## CsCaInBr<sub>2</sub>Cl<sub>4</sub> (C2)
DFT (r2SCAN) results
remark: doubtful
hole effective mass (harmonic mean over directions): 7.992 mₑ